Computed values

| Crystal | Space group | Theory | Volume of the unit cell [Å³] | Number of atoms in the cell | Volume per atom [Å³] |
|---|---|---|---|---|---|
| InGa2N3 | P3m1 | DFT-r2SCAN | 76.79 | 6 | 12.80 |